- rubidium triiodide in Pnma, No. 62: r2SCAN+rVV10 conventional cell volume 685.3 Å³, number of formula units Z 4
- KBeP in P4/nmm: r2SCAN+rVV10 conventional cell volume (6 atoms) 115.3 Å³
- Ga3PAsSb in P3m1: PET-MAD-S 1.6 (machine-learned potential) conventional cell volume 143.2 Å³, number of atoms in the cell 6
- Ru6Ge2Si in P-6: DFT-HSE06 conventional cell volume 123.7 Å³, number of atoms in the cell 9